Q: What does r²SCAN give for Ba2NiHg in R3m, #160 (lattice parameters set to Ba2NiZn values) (remark: without LO-TO splitting)?
A: The top zone-centre optical mode is 188 cm-1.

Q: What does r²SCAN give for La2NiSn in Pnma?
A: The electronic density of states N(E_F) with SO coupling is 0.48 per eV per atom.

Task: estimate the PET-OMAD-S (machine-learned potential) result for SrPbBi2 in P4/mmm, #123.
Answer: incompressibility 42 GPa

Q: What does r²SCAN give for SrIrGe3 in I4mm, #107?
A: The phonon contribution to the Helmholtz free energy (T = 50 K) is 25 meV/atom, the phonon contribution to the Helmholtz free energy (T = 100 K) is 21 meV/atom, the phonon contribution to the Helmholtz free energy (T = 200 K) is -1 meV/atom, the phonon contribution to the Helmholtz free energy (T = 298 K) is -35 meV/atom, the phonon contribution to the Helmholtz free energy (T = 600 K) is -181 meV/atom and the phonon contribution to the Helmholtz free energy (T = 1000 K) is -435 meV/atom.

Task: estimate the r²SCAN result for Sc2Mn3Al in C2, #5 (remark: metallic, and in good metals electrons carry most of the heat).
Answer: Pugh's ratio B/G 1.21, speed of longitudinal sound waves 5.81 km s⁻¹, transverse speed of sound 3.64 km s⁻¹, Debye sound velocity v_D 4.01 km s⁻¹, Debye temperature 459 K and minimum lattice thermal conductivity 1.1 W/m·K

Q: What does optB88-vdW give for NbV2C2 in R-3m, #166?
A: The mean density of states in a window of roughly ±0.2 eV centred on E_F is 0.534 states/eV per atom.

Q: What does r2SCAN with HSE06 band edges give for antisite magnesium on the potassium sublattice (Mg_{K}) in K2MgH4 in I4/mmm, #139 (at the chemical potentials of the host's decomposition phases)?
A: The energy of defect formation with the Fermi level at the gap centre is 0.95 eV.

Q: What does r2SCAN+rVV10 give for amorphous Al2O3–Sc2O3 (75 mol% Al2O3, 25 mol% Sc2O3) (remark: a learned potential made the glass)?
A: The mass density is 3.35 g/cm3.

Q: What does r2SCAN+rVV10 give for amorphous Ge17Si15As8Se60 (at.%) (remark: a learned potential made the glass; this method failed its lab check; its conductivities tend to be low)?
A: The thermal conductivity at 100 K from Allen-Feldman theory is 0.136 W/m·K, the thermal conductivity at 150 K from Allen-Feldman theory is 0.146 W/m·K, the thermal conductivity at 200 K from Allen-Feldman theory is 0.151 W/m·K, the thermal conductivity at 250 K from Allen-Feldman theory is 0.154 W/m·K, the thermal conductivity at 400 K from Allen-Feldman theory is 0.158 W/m·K and the thermal conductivity at 500 K from Allen-Feldman theory is 0.158 W/m·K.

Q: What does r2SCAN+U give for the random-alloy phase of MgV1.75Al0.25O4 in I4_1/a, #88?
A: The average volume per atom is 10.5 A^3/atom.

Task: estimate the r²SCAN result for TaNbNiRh in P4mm.
Answer: absorptive part of the interband relative permittivity at 0.5 eV 80, absorptive part of the interband relative permittivity at 0.75 eV 60, absorptive part of the interband relative permittivity at 1 eV 51, absorptive part of the interband relative permittivity at 1.25 eV 32, absorptive part of the interband relative permittivity at 1.5 eV 37 and absorptive part of the interband relative permittivity at 2 eV 26

Task: estimate the r2SCAN with spin–orbit coupling result for electrons in SrTi(BO3)2 in R-3.
Answer: Seebeck coefficient at 600 K and a carrier concentration of 1e+18 cm⁻³ -808 uV/K, Seebeck coefficient at 600 K and a carrier concentration of 1e+19 cm⁻³ -609 uV/K, Seebeck coefficient at 600 K and a carrier concentration of 1e+20 cm⁻³ -412 uV/K and Seebeck coefficient at 600 K and a carrier concentration of 1e+21 cm⁻³ -226 uV/K